Simulation summary

According to DFT (r2SCAN), D88 Zr5Si3 has an energy above hull (E_hull) of 22 meV atom⁻¹, an atomisation energy per atom of 6.17 eV atom⁻¹, a DOS at EF of 0.37 per eV per atom, a bare linear specific-heat coefficient γb of 6.88 mJ/(mol K²) and a calculated density of 5.82 g/cm³. Experimentally, Zr5Si3 (P63/mcm) has a Sommerfeld coefficient of 23.36 mJ/(mol K²) (low-temperature specific heat) and a density of 6 g/cm³ (Mn5Si3 type).

At the r²SCAN+U level, Ag6CoF12 in P-1 shows an energy above hull (E_hull) of 3 meV atom⁻¹, a DOS at EF of 0.36 per eV per atom, a bare linear specific-heat coefficient γb of 16.3 mJ/(mol K²) and a calculated density of 5.70 g/cm³.